Cs2KPd2 (R-3, No. 148); r²SCAN; conventional cell volume (hexagonal axes, 45 atoms): 1800 Å³